First-principles data

Compound & Space group & Case & Method & Remark & Result \\
\hline
Sr3LaAg4 & R-3m & - & PET-OMAD-S (machine-learned potential) & - & frequency of the lowest Γ-point optical mode (negative values denote imaginary frequencies) 50.53 cm-1 \\
Ag3 Pd1 Sb4 Sr2 & P-4m2 & - & r²SCAN+rVV10 & - & d_NN(Ag–Sb) 2.67 Å; d_NN(Pd–Sb) 2.75 Å; d_NN(Sr–Sb) 3.51 Å \\
tetradymite-type Bi2TeSe2 & - & V_{Bi} & r²SCAN+rVV10 with HSE06 band edges & further charges may be stable & (−3/+1) thermodynamic transition level above the valence band edge 0.39 eV; (−3/+1) thermodynamic transition level below the conduction band edge 0.80 eV \\
NH4BAsO4F & Cc & electrons & HSE06+SOC & - & thermopower at 600 K for a doping level of 1e+18 cm⁻³ -525 uV/K; thermopower at 600 K for a doping level of 1e+19 cm⁻³ -329 uV/K; thermopower at 600 K for a doping level of 1e+20 cm⁻³ -149 uV/K; thermopower at 600 K for a doping level of 1e+21 cm⁻³ -39 uV/K \\
Ge1 Hf1 S4 & Cmc21 & - & r²SCAN+rVV10 shifted to the HSE06 gap & - & calculated E_onset − E_g 0.41 eV; direct absorption edge (α = 10 μm⁻¹) 3.19 eV; 589 nm absorption coefficient due to k-conserving transitions 2.0 per μm; ideal PCE at 0.5 μm absorber thickness (direct transitions only) 19.1 % \\
ordered Ba0.5Sr1.5Pb & Pmc21 & - & DFT-r2SCAN & - & ⟨q_Bader⟩(Ba) 1.14 e; ⟨q_Bader⟩(Sr) 1.27 e; ⟨q_Bader⟩(Pb) -2.47 e \\
zinc blende MgTe & - & - & r²SCAN+rVV10 & - & highest principal lattice thermal conductivity (LTC) at 300 K from an r2SCAN phonon BTE calculation 15.24 W/mK \\
Ag2WTe4 & I-42m & - & rev-vdW-DF2 & - & frequency of the lowest Γ-point optical mode (negative values denote imaginary frequencies) 35.69 cm-1 \\
C17H20O2 & P-1 & - & r²SCAN+SOC & - & electronic band gap at the r2SCAN+SOC level 3.08 eV \\
Ca1 S4 Sc2 & Pnma & Co_{Sc}, site 4c at 0.09 0.25 0.9 & r²SCAN with HSE06 band edges & - & ZPL (e⁻ capture at q = +1) 2.08 eV; structural relaxation energy after a defect of charge +1 captures an electron 0.33 eV; avg. phonon energy (e⁻ capture at q = +1) 36 meV; lower-bound Huang-Rhys factor for capture of an electron by the defect with charge +1 9.2; classical electron capture barrier for charge state +1 2.33 eV; emission peak energy for radiative electron capture in charge state +1 1.75 eV \\
Cs1 H2 I1 S1 & Pmma & - & DFT-PBEsol & - & Debye temperature derived from elastic moduli 105.7 K \\
Ba3PSb & Pmmn & - & DFT-HSE06 & - & enthalpy of formation -1.19 eV atom⁻¹ \\